Computed values

* InNb₆Ru [Pm3̄]: r²SCAN reflectance (λ = 450 nm) 61 %, reflectance (λ = 550 nm) 65 %, reflectance (λ = 633 nm) 68 %, reflectance (λ = 650 nm) 69 %
* CoNi₂ [P6₃/mmc]: r²SCAN calculated density 9.20 g cm⁻³, formation energy ΔEcp relative to the most competing phases 26 meV per atom, crystal binding energy relative to isolated atoms 4.67 eV per atom, N(EF) 1.10 per eV per atom
* AuS₂SeSnY [Cmcm]: r²SCAN+rVV10 me* 0.36 m0
* CH₃CeO₇S [P4₁]: r²SCAN+U shifted to the HSE06 gap n∞ 1.61, clamped-ion dielectric permittivity ε(∞) 2.59, n at 589 nm 1.62, birefringence in the long-wavelength limit 0.019, birefringence at a wavelength of 589 nm 0.020, Vd 78
* Ir₂MgSn₂ [P3̄m1]: MS0 calculated band-gap energy 0.0 eV
* half-Heusler RhSbTh: HSE06+SOC thermoelectric power of the undoped crystal at 600 K with density-of-states scattering 283 μV/K, thermoelectric power of the undoped crystal at 900 K with density-of-states scattering 51 μV/K
* CaZrV2O7 [C2]: r²SCAN+U average on-site plus induced spin moment μs per V 1 Bohr magnetons
* wolframite-type MnMoO4 [P2/c], (001) surface, ending in O over O: r²SCAN+U perpendicular relaxation of the outermost oxygen atoms away from the slab's central plane -0.22 Å
* C₁₀H₈Cl₂N₂OPb [C2]: r²SCAN+rVV10 calculated density 2.55 g cm⁻³
* CoFe₃ [Cmmm]: r²SCAN magnetic moment 2.5 μ_B/atom [measured: CoFe3 (phase not stated): saturation moment per atom = 2.5 μB (approximate peak value of Fe-Co alloys near this composition)]
* La2IrPd3Sn4 [P-4m2]: r²SCAN atomic volume 23 Å³/atom
* AlRh₆Zn₅ [Cmmm]: r²SCAN elastic constant C44 115 GPa, elastic constant C55 115 GPa, elastic constant C66 64.7 GPa
* AlAsS3 [C2/m]: r²SCAN+rVV10 minimum arsenic–sulfur bond distance d_min 2.23 Å, minimum aluminum–sulfur bond distance d_min 2.33 Å
* SrLa3NiCoO8 [Pm]: r²SCAN+U atomic volume 13 Å³/atom
* Ag5PdF8 [I-4]: r²SCAN formation energy -1.2 eV per atom
* AgNbS₃ [Cmcm]: r²SCAN bulk modulus K 88 GPa